Computed values

Crystal & Space group & Case & Theory & Result \\
\hline
YPd$_8$In$_2$ & C2/m & - & r2SCAN & N_4d(E$_F$) of Y in states/(eV·Y atom) 0.45; N_4d(E$_F$) of Pd in states/(eV·Pd atom) 0.27; N_5s(E$_F$) of In in states/(eV·In atom) 0.11; N_5p(E$_F$) of In in states/(eV·In atom) 0.41 \\
Ta$_3$V$_3$Rh$_2$ & R32 & - & r2SCAN & ε′(633 nm) -8.1; absorptive part ε$_2$ of the complex permittivity for 633 nm light 43 \\
PrSc(BO$_3$)$_2$ & R$\bar{3}$ & - & r2SCAN & volume per atom 12 Å³/atom \\
BaSrLuBiO$_6$ & P2$_1$ & - & HSE06 & computed band gap 3.6 eV \\
SrIrAl & Pbcm & - & r2SCAN & magnitude of the Al quadrupole coupling constant 9.73 MHz; Al NQR frequency ν$_{NQR}$ (highest line) 2.71 MHz \\
Li$_4$P$_3$ & Pnma & - & r2SCAN & ε′(633 nm) 7.6; absorptive part ε$_2$ of the complex permittivity for 633 nm light 7.4 \\
MgMnRu$_4$Ga$_2$ & P4/mmm & at 5 GPa & PBEsol+DMFT & highest long-lived on-site d-electron moment in the paramagnetic (PM) phase 2.718 μ_B; max. instantaneous d moment 3.069 μ_B \\
SnGe$_2$O$_6$(100) surface & C2/c & terminated by O over O and Ge, from the bulk band edges & r2SCAN & surface IP 8.1 eV \\
iridium sesquiselenide (Ir$_2$Se$_3$) & R$\bar{3}$c & - & r2SCAN & Fröhlich α (electrons) 0.059; E$_b$ (electron polaron) 1.8 meV; effective mass of the electron polaron 0.90 m0; hole Fröhlich coupling constant 0.037; hole-polaron binding energy E$_b$ 1.1 meV; hole polaron effective mass 0.37 m0 \\
BiGeTe$_3$ & P$\bar{3}$1m & - & r2SCAN+rVV10 and r2SCAN & hole Fröhlich coupling constant 0.698; hole-polaron binding energy E$_b$ 10 meV; hole polaron effective mass 0.44 m0; averaged LO-phonon energy E$_{LO}$ 14 meV \\
MnSiTe3 & R-3 & - & r2SCAN+rVV10 & Drude plasma frequency 1.70 eV; rms electron group velocity at E$_F$ 2.94 ×10⁵ m/s; ρ$_0$ × λ 54.9 ×10⁻¹⁶ Ω m²; minimum unscreened plasma frequency 1.64 eV; Drude plasma energy (maximum over directions) 1.72 eV; ρλ product along the best axis 54.4 ×10⁻¹⁶ Ω m² \\
Y2GaSbO7 & Imma & at 300 K & r2SCAN & phononic part of the thermal conductivity 3.1 W m⁻¹ K⁻¹; lattice thermal conductivity without isotope scattering 3.1 W m⁻¹ K⁻¹; polycrystalline lattice thermal conductivity (100 nm grain size) 2.4 W m⁻¹ K⁻¹; phonon thermal diffusivity D$_{ph}$ 1.2 mm²/s; volumetric heat capacity at constant volume 2.64 MJ/(m³ K); C$_v$-weighted anharmonic phonon linewidth as % of frequency 4.8 \\